First-principles data

r²SCAN gives Pr3Sb5O12 [I-43m] a highest polar longitudinal optical phonon frequency of 692 1/cm.